PtNi3 (Pmmm)
functional: DFT-LDA
magnetic moment: 2.15 μB per formula unit

NaSnAs (P63mc)
functional: r²SCAN
magnetic moment per formula unit: 0.00 μB

Pm₄O₅Se (P-3m1, no. 164)
functional: r²SCAN
remark: 4f moments left out
total magnetic moment: 0.00 μB/formula unit

Ho2CoGe6 (Amm2)
functional: r²SCAN
remark: 4f moments left out
magnetic moment per formula unit: 0.00 μB

CrTa₅Te₄ (Cmmm, no. 65)
functional: r2SCAN+rVV10
net magnetic moment: 0.00 μB/formula unit

CeU₂O₆ (P3m1, no. 156)
functional: r2SCAN+U
magnetic moment: 0.00 μB/formula unit

WNiRu (Pmn21)
functional: r²SCAN
net moment: 0.00 μB/formula unit

Li3Ni2Al3O8 (R-3m)
functional: r²SCAN
total magnetic moment per formula unit: 0.00 μB

YInTe₂ (R-3m, no. 166)
functional: HSE
total spin moment per formula unit: 0.00 μB

Ba₂HgO₃ (Pnma, no. 62)
functional: r²SCAN
total magnetic moment: 0.00 μB/formula unit

Li₂Mn₄CdAs₄ (Pmm2, no. 25)
functional: r²SCAN
magnetic moment per formula unit: 0.00 μB

PdPtTe₄ (P2/m, no. 10)
functional: r2SCAN+rVV10
net magnetic moment: 0.00 μB per formula unit

MnSc₂O₄ (Fd-3m, no. 227)
functional: r²SCAN
magnetic moment: 0.00 μB per formula unit

CoGa3O6 (P-1)
functional: r2SCAN+U
total spin moment per formula unit: 0.00 μB

Cr₃Co₂SiC (Fd-3m, no. 227)
functional: r²SCAN
remark: the magnetic order is undecided
total spin moment: 5.87 μB/formula unit

Ir₁₂Co₂Ni (I4/m, no. 87)
functional: r²SCAN
remark: another spin order may be lower
total spin moment per formula unit: 6.09 μB

PtSn₃O₅ (Cm, no. 8)
functional: r2SCAN+rVV10
magnetic moment: 0.00 μB per formula unit

Na4WSe4S (P21/c)
functional: r2SCAN+rVV10
net moment: 0.00 μB/formula unit

Cr₂Fe (Fmmm, no. 69)
functional: MVS
remark: other calculations of this phase find no net moment
total magnetization: 2.23 μB per formula unit

Pb₂TiRuO₆ (P4/mmm, no. 123)
functional: LDA (VWN)
total spin moment per formula unit: 0.00 μB

LuAlO3 (Pnma)
functional: r2SCAN+rVV10
total spin moment: 0.00 μB per formula unit

MgNi₂O₃ (Immm, no. 71)
functional: r2SCAN+U
net magnetic moment: 0.00 μB per formula unit

TiV₂Co₃B₃ (Amm2, no. 38)
functional: r²SCAN
magnetic moment: 4.04 μB/formula unit

CoPtNiAl₃ (Amm2, no. 38)
functional: SCAN
remark: another spin order may be lower
total magnetic moment: 1.53 μB per formula unit